With GGA-PBEsol, we obtain for NbFr2SeCl5 (I4mm, No. 107) a volume per atom of 31.8 Å3/atom.

Calculations on Pt3Ba8S (R-3m, No. 166) with PET-OMAD-S (machine-learned potential) yield a formation enthalpy of -0.73 eV/atom.

Calculations on thallium hexafluoroarsenate (R-3, No. 148) (+3% biaxial strain in the (11-20) plane, other dimensions held) with r²SCAN (remark: without LO-TO splitting) yield a highest optical phonon frequency at Γ of 666 cm-1.

With r2SCAN+rVV10 shifted to the HSE06 gap, we obtain for rubidium silver bismuth chloride (I4/m, No. 87) an absorption threshold for vertical transitions at α = 1 μm⁻¹ of 3.96 eV, a computed offset of the absorption onset above the band gap of 0.80 eV, an absorption threshold for vertical transitions at α = 10 μm⁻¹ of 4.00 eV, a coefficient of direct absorption for 589 nm light of 0.00 per μm and a maximum theoretical PV efficiency for a 0.5-micrometer-thick absorber (direct absorption only) of 0.0 %.

Calculations on V6CuO15 (P1, No. 1) with r2SCAN+U yield an elastic stiffness C44 of 41.6 GPa, an elastic stiffness C55 of 40.7 GPa, an elastic stiffness C66 of 45.5 GPa and an elastic stiffness C14 of -18.3 GPa.

With r2SCAN+U+rVV10, we obtain for Mg2NiCl6 (C2/m) a b-axis hole mass mh,b of 0.77 mₑ and a mh* at 26° from [101] of 36 mₑ.

With GGA-PBEsol, we obtain for GaScN2 (Cm, No. 8) (+1% uniaxial strain along [010]) (remark: without LO-TO splitting) a highest optical phonon frequency at Γ of 693 cm-1.

With r²SCAN, we obtain for AuRuLa2 (P2/m, No. 10) a computed bandgap energy of 0.00 eV.

With r2SCAN+U, we obtain for CrBO3 (R-3c) a per cent change in a-axis length for a unit-cell volume change of 1 per cent of 0.23 and a percent expansion of the c axis for 1% volume expansion of 0.54.

Calculations on Sn3NaSe4 (I4/mmm, No. 139) with r2SCAN+rVV10 yield a volume per atom of 25.3 Å3/atom.

Calculations on CeSe2S (P21/m, No. 11) with r2SCAN+rVV10 yield a volume per atom of 26.1 Å3/atom.

Calculations on AlPSe4 (P-42c) (at 300 K) with r2SCAN+rVV10 yield a median group speed of heat-carrying modes in the direction of best heat conduction of 2.0 km/s and a median phonon lifetime (heat-carrying modes, κ_max direction) of 3.5 ps.

Calculations on a neutral missing Pd atom (v_Pd) in AlPd2Sr2 (Fdd2, No. 43) with r²SCAN yield a total magnetic moment difference (cell with one vacancy minus perfect cell) of 0.00 Bohr magnetons.

Calculations on Nb on Sc's site in Sc11Nb3O24 (P1) (site 1a at 0.18 0.36 0.88) with DD-RSH-CAM (remark: further charges may be stable) yield a trap level Et − Ev (2+/+) of 4.33 eV and a trap depth Ec − Et (2+/+) of 1.48 eV.

With r2SCAN+rVV10, we obtain for ZnCdSe2 (P-4m2, No. 115) (at 300 K) a 100 × F_cubic/F_harmonic at classical thermal displacements of 22, a 4ph percentage of the scattering rate of heat-carrying modes of 20 and a percentage of κ_lat carried by phonon coherences of 1.

With r2SCAN+rVV10, we obtain for C10H4N2S2 (P-1, No. 2) a principal EFG component Vzz at the N site of -7.61 ×10²¹ V/m², an asymmetry parameter of the electric field gradient at N of 0.33, an absolute value of the nuclear quadrupole coupling constant of nitrogen of 3.76 MHz, a highest-frequency N NQR line of 3.13 MHz, a principal EFG component Vzz at the S site of 17.4 ×10²¹ V/m² and an asymmetry parameter of the electric field gradient at S of 0.65.

With r2SCAN+rVV10, we obtain for PtNaCsSb2 (Cmcm, No. 63) a splitting of the top two valence bands of 0.58 eV.

Calculations on AlGaMgTe3Se (P1, No. 1) (at 300 K) with r2SCAN+rVV10 yield an a-axis lattice thermal conductivity of 4.8 W/(m·K), a lattice thermal conductivity κl in the b direction of 4.8 W/(m·K) and a c-axis lattice thermal conductivity of 6.1 W/(m·K).

With r2SCAN+rVV10, we obtain for C5H5N6NaO (P21/c) a shear modulus G of 9.1 GPa, an elastic modulus of 23.8 GPa, a Poisson's ratio of 0.31, a theoretical density of 1.74 g/cm^3, a bulk modulus of 18.1 GPa and a universal anisotropic index of 5.2.

With MACE-MPA-0 (machine-learned potential), we obtain for CdPb4STe4 (R-3m, No. 166) (+1% uniaxial strain along [1-100]) (remark: without LO-TO splitting) a highest optical phonon frequency at Γ of 209 cm-1.

With HSE, we obtain for Sn2LaNaO6 (R3, No. 146) (remark: without LO-TO splitting) a highest optical phonon frequency at Γ of 773 cm-1.

With r²SCAN, we obtain for Ga5Zn2Hf (C2/m, No. 12) an elastic stiffness C11 of 150 GPa, an elastic stiffness C12 of 35.9 GPa, an elastic stiffness C13 of 78.0 GPa, an elastic stiffness C22 of 131 GPa, an elastic stiffness C23 of 70.6 GPa and an elastic stiffness C33 of 118 GPa.

Calculations on MoCuBa2O6 (C2, No. 5) with r2SCAN+U yield a formation enthalpy of -2.35 eV/atom.

Calculations on niobium digermanide (P6222, No. 180) with r²SCAN (remark: metallic, and in good metals electrons carry most of the heat) yield a Wiedemann–Franz electronic thermal conductivity at 300 K of 13 W/(m·K), a B/G of 1.33, a compressional wave velocity of 6.16 km/s, a transverse sound velocity of 3.77 km/s, an average acoustic velocity of 4.16 km/s, a Debye temperature TD of 490 K and a κL,min of 1.2 W/(m·K).